DFT results

Ca3AlAs3 in P63/m, no. 176 by r²SCAN → density 3.15 g/cm³, energy above competing phases 97 meV/atom, cohesive energy 3.81 eV/atom
LaIrCu4 in Cmmm, no. 65 by r²SCAN (remark: metallic, and in good metals electrons carry most of the heat) → bulk over shear modulus 2.44, longitudinal sound speed 4.52 km/s, transverse sound speed 2.33 km/s, mean sound speed 2.61 km/s, Debye temperature 311 K, minimum lattice thermal conductivity 0.82 W/(m K)
Tl3Bi3PuS8 in R-3m by r2SCAN+rVV10 → nearest neighbours (Pu–S) 2.71 Å, nearest neighbours (Bi–S) 2.82 Å, nearest neighbours (Tl–S) 3.17 Å
AgPdIrO4 in Imma, no. 74 by r²SCAN → mean Bader charge (Ag) 0.76 e, mean Bader charge (Pd) 0.93 e, mean Bader charge (Ir) 1.96 e, mean Bader charge (O) -0.91 e
Sr3Pd7Sb2 in P2/m, no. 10 by HSE06 → calculated band gap 0.0 eV
Sr2Pt6GaB in R-3m by r²SCAN → shear modulus 46.1 GPa, Young's modulus 124 GPa, Poisson ratio 0.35, density 12.8 g/cm³, hydrostatic bulk modulus 136 GPa, universal anisotropy index 0.63
MgHf2 in I4/mmm, no. 139 by r²SCAN → volume 23 Å³ per atom
Tm6ReO12 in R-3, no. 148, at a temperature of 300 K by r²SCAN → isochoric heat capacity 2.57 MJ/(m³ K)
cadmium oxide (CdO) in P63/mmc, no. 194, (10-11) facet, slab thickness = 8.2 Å by MACE-MPA-0 (machine-learned potential) → surface energy 0.8 J/m² [observed: CdO (Fm-3m): mean surface energy = 0.5 J/m² (rough surface enthalpy from heat of dissolution of powder, heat of solution calorimetry)]
MgZn2Te3 in Cc, no. 9, substitutional vanadium on the zinc site by the study of a defect in HSE06 (with r2SCAN+rVV10's lattice and size correction) → defect's donor level by HSE06, below the conduction-band bottom 1.84 eV, defect's acceptor level by HSE06, above the valence-band top 2.42 eV, defect's deepest level by HSE06, from the nearer band edge 0.74 eV
In4S3 in C2/m, no. 12, temperature: 600, bands: hse06, doping: 19 by Boltzmann transport at a constant relaxation time (r2SCAN's bands fitted to HSE06's, with spin-orbit coupling) → Seebeck coefficient with 10¹⁹ holes per cm³ at 600 K from the bands alone 351 μV/K, conductivity mass with 10¹⁹ holes per cm³ at 600 K 0.87 mₑ, complexity factor with 10¹⁹ holes per cm³ at 600 K 0.8, peak power factor with holes at 600 K for 10 fs 7.7 μW/(cm K²), peak power factor with holes at 600 K for 10 fs along the best axis 10.1 μW/(cm K²), ratio of the best axis's peak power factor with holes at 600 K to the worst axis's at that doping 2.1
KSbS2 in P-3m1, no. 164 by BEEF-vdW → volume 27 Å³ per atom
Be2SeS in I-42d, no. 122 by r²SCAN (remark: signs depend on the cell's orientation) → piezoelectric stress coefficient (e14) 0.25 C/m², piezoelectric stress coefficient (e36) 0.25 C/m²
Rh2GeP in Pmc21, no. 26 by r²SCAN → nearest neighbours (Rh–P) 2.30 Å, nearest neighbours (Rh–Ge) 2.44 Å
cadmium telluromolybdate (CdMoTeO6) in P-421m, no. 113, CB electrons by HSE06+SOC → Seebeck coefficient at 300 K (doping 1e+18 per cm³) -693 μV/K, Seebeck coefficient at 300 K (doping 1e+19 per cm³) -495 μV/K, Seebeck coefficient at 300 K (doping 1e+20 per cm³) -300 μV/K, Seebeck coefficient at 300 K (doping 1e+21 per cm³) -116 μV/K
VMnH4 in P4/mmm by HSE06 → calculated band gap 0.0 eV